DFT results

compound  space group  case  functional  result
Ag$_{2}$CdSiSe$_{4}$  I$\bar{4}$2m  Cd$_{Ag}$ defect  HSE06  transition level below conduction band (+1/0) 0.02 eV
Bi4MnSe7  Cm  -  r²SCAN+rVV10  net moment 0.00 μB/atom
HfSnGe2O8  Imm2  (100) surface, 9.8 Å film  HISS  theoretical smallest direct gap 3.623 eV
CaV$_{2}$O$_{4}$  C222$_{1}$  -  r²SCAN+U  shear modulus 105 GPa; Young's modulus 265 GPa; Poisson ratio 0.26; density 4.62 g/cm³; hydrostatic bulk modulus 183 GPa; universal anisotropy index 0.19